Computed values

We ran HSE06 with spin–orbit coupling on holes in the valence band of Ag3NbSe2S2 (Cmm2, no. 35) and found that its highest power factor over relaxation time (300 K) is 14 ×10¹⁰ W/(m K² s), its highest power factor over relaxation time (600 K) is 37 ×10¹⁰ W/(m K² s) and its highest power factor over relaxation time (900 K) is 56 ×10¹⁰ W/(m K² s).
We ran HSE06 with spin–orbit coupling on holes in the valence band of La2ZnO4 (Pnma, no. 62) and found that its highest power factor over relaxation time (300 K) is 11 ×10¹⁰ W/(m K² s), its highest power factor over relaxation time (600 K) is 16 ×10¹⁰ W/(m K² s) and its highest power factor over relaxation time (900 K) is 17 ×10¹⁰ W/(m K² s).
When holes in the valence band of CaSb2Te4 (R-3m, no. 166) is calculated with r2SCAN with spin–orbit coupling (remark: The undoped crystal's own electrons and holes change the coefficient by 10 μV/K or more up to 10¹⁸ per cm³ at 600 K and up to 10¹⁹ at 900 K, and the second set's often at heavier doping and lower temperature too. Those values, of which some even have their sign reversed, hang on the gap, and on giving electrons and holes the same relaxation time. r2SCAN usually makes a gap too narrow. HSE06 gives these bands a gap of 0.53 eV), the highest power factor over relaxation time (300 K) is 3.6 ×10¹⁰ W/(m K² s).
We ran HSE06 with spin–orbit coupling on holes in Li3AuS2 (Ibam) and found that its highest power factor over relaxation time (300 K) is 8.5 ×10¹⁰ W/(m K² s), its highest power factor over relaxation time (600 K) is 23 ×10¹⁰ W/(m K² s) and its highest power factor over relaxation time (900 K) is 34 ×10¹⁰ W/(m K² s).
We ran r2SCAN with spin–orbit coupling on holes in Bi2O3 (Pbcn) and found that its highest power factor over relaxation time (300 K) is 12 ×10¹⁰ W/(m K² s) and its highest power factor over relaxation time (600 K) is 22 ×10¹⁰ W/(m K² s).
We ran HSE06 with spin–orbit coupling on free carriers (electrons) in ZnPtO3 (R-3, no. 148) and found that its highest power factor over relaxation time (300 K) is 23 ×10¹⁰ W/(m K² s), its highest power factor over relaxation time (600 K) is 44 ×10¹⁰ W/(m K² s) and its highest power factor over relaxation time (900 K) is 56 ×10¹⁰ W/(m K² s).
We ran HSE06 with spin–orbit coupling on holes in the valence band of CaO2 (calcium dioxide) (C2/c, no. 15) and found that its highest power factor over relaxation time (300 K) is 5.9 ×10¹⁰ W/(m K² s), its highest power factor over relaxation time (600 K) is 17 ×10¹⁰ W/(m K² s) and its highest power factor over relaxation time (900 K) is 32 ×10¹⁰ W/(m K² s).
We ran r2SCAN with spin–orbit coupling on free carriers (electrons) in Bi2O2S (bismuth oxysulphide) (P-3m1, no. 164) and found that its highest power factor over relaxation time (with a coefficient of at least 100 microvolt per K, 300 K) is 27 ×10¹⁰ W/(m K² s).
We ran HSE06 with spin–orbit coupling on holes in the valence band of Zn2P2Se6 (zinc phosphorus triselenide) (R-3, no. 148) and found that its highest power factor over relaxation time (300 K) is 16 ×10¹⁰ W/(m K² s), its highest power factor over relaxation time (600 K) is 29 ×10¹⁰ W/(m K² s) and its highest power factor over relaxation time (900 K) is 38 ×10¹⁰ W/(m K² s).
We ran HSE06 with spin–orbit coupling on holes in the valence band of Ca2VO3(AsO4) (Cm, no. 8) and found that its highest power factor over relaxation time (300 K) is 9.7 ×10¹⁰ W/(m K² s), its highest power factor over relaxation time (600 K) is 16 ×10¹⁰ W/(m K² s) and its highest power factor over relaxation time (900 K) is 17 ×10¹⁰ W/(m K² s).
We ran HSE06 with spin–orbit coupling on electrons in ThP2O7 (Pa-3) and found that its highest power factor over relaxation time (300 K) is 3.0 ×10¹⁰ W/(m K² s), its highest power factor over relaxation time (600 K) is 7.0 ×10¹⁰ W/(m K² s) and its highest power factor over relaxation time (900 K) is 9.3 ×10¹⁰ W/(m K² s).
We ran HSE06 with spin–orbit coupling on holes in the valence band of Y2ZnO4 (C2/m, no. 12) and found that its highest power factor over relaxation time (300 K) is 6.4 ×10¹⁰ W/(m K² s) and its highest power factor over relaxation time (600 K) is 13 ×10¹⁰ W/(m K² s).
When holes in the valence band of matlockite-type lead fluoride iodide is calculated with r2SCAN with spin–orbit coupling, the highest power factor over relaxation time (300 K) is 11 ×10¹⁰ W/(m K² s), the highest power factor over relaxation time (600 K) is 26 ×10¹⁰ W/(m K² s) and the highest power factor over relaxation time (900 K) is 40 ×10¹⁰ W/(m K² s).
We ran r2SCAN with spin–orbit coupling on holes in Ba2TiSi2O8 (P4bm) and found that its highest power factor over relaxation time (300 K) is 18 ×10¹⁰ W/(m K² s), its highest power factor over relaxation time (600 K) is 20 ×10¹⁰ W/(m K² s) and its highest power factor over relaxation time (900 K) is 20 ×10¹⁰ W/(m K² s).
We ran r2SCAN with spin–orbit coupling on free carriers (electrons) in SrP (P-62m, no. 189) (remark: The undoped crystal's own electrons and holes change the coefficient by 10 μV/K or more up to 10¹⁸ per cm³ at 900 K, and the second set's often at heavier doping and lower temperature too. Those values hang on the gap, and on giving electrons and holes the same relaxation time. r2SCAN usually makes a gap too narrow. HSE06 gives these bands a gap of 1.12 eV) and found that its highest power factor over relaxation time (with a coefficient of at least 100 microvolt per K, 300 K) is 5.3 ×10¹⁰ W/(m K² s) and its highest power factor over relaxation time (with a coefficient of at least 100 microvolt per K, 600 K) is 27 ×10¹⁰ W/(m K² s).
We ran HSE06 with spin–orbit coupling on holes in the valence band of sodalite-type Ca4Al6O12Te (remark: The holes are so heavy that they may hop rather than move in bands, which the calculation assumes) and found that its highest power factor over relaxation time (300 K) is 4.0 ×10¹⁰ W/(m K² s), its highest power factor over relaxation time (600 K) is 2.6 ×10¹⁰ W/(m K² s) and its highest power factor over relaxation time (900 K) is 1.9 ×10¹⁰ W/(m K² s).